DFT results

[r2SCAN] Hf2NiAl8 [P4/mmm]: states at the Fermi level per eV per atom of its element (Hf 5d) = 0.67, states at the Fermi level per eV per atom of its element (Ni 3d) = 0.29, states at the Fermi level per eV per atom of its element (Al 3p) = 0.20
[r²SCAN+U] LaFe(BO3)2 [#148]: bulk modulus = 152 GPa
[GLLB-SC] arsenopyrite-type iridium pernitride, (100) plane strained biaxially by -0.75%: computed smallest direct gap = 1.206 eV
[PBEsol] La5Lu3Si8O28 [#1]: shear modulus (Hill average) = 43.74 GPa, Young's modulus (Hill average) = 118.5 GPa, highest zone-centre vibration of the computed cell = 996.5 cm⁻¹, energy of mixing from Lu2Si2O7 and La2Si2O7 in the P43212 structure = 18.02 meV/atom, Poisson's ratio (Hill average) = 0.354, longitudinal speed of sound in a polycrystal = 5.915 km/s
[r2SCAN] PtZn/Si (001) metal-semiconductor junction: interface energy = 0.23 J/m²
[MS1] AlB3N4 [#38]: energy of formation = -1.0 eV/atom
[r²SCAN+U] NiNpSn2O8 [#65]: energy above hull = 47 meV/atom, density = 7.38 g/cm³, formation energy with spin-orbit coupling = -2.202 eV/atom
[r2SCAN] Ti2NbSi2 [#127]: volume = 15 Å³/atom